1. Na2GeTeO6 (P-31c): DFT-r2SCAN modulus of rigidity 40 GPa, Young's modulus (Y) 105 GPa
2. GeO (germanium(II) oxide) (P2_12_12_1): DFT-r2SCAN modulus of rigidity 19.0 GPa, Young's modulus (Y) 47.2 GPa, Poisson's coefficient ν 0.24, ρ_calc 4.77 g/cm³, modulus of hydrostatic compression 27.5 GPa, universal anisotropy 1.8
3. La3CrWO6S3 (P6_3/m): DFT-r2SCAN modulus of rigidity 59.3 GPa, Young's modulus (Y) 151 GPa, Poisson's coefficient ν 0.27, ρ_calc 6.53 g/cm³, modulus of hydrostatic compression 110 GPa, universal anisotropy 0.07
4. Co8CrTi4Si16O51 (P1): r2SCAN+U+rVV10 modulus of rigidity 23 GPa, Young's modulus (Y) 57 GPa